Calculated properties

compound	symmetry	expt.	method	bandgap at 300 K computed with the r²SCAN functional [eV]
rock-salt burnt lime	Fm-3m	band gap 6.9 eV (rocksalt)	r²SCAN	3.80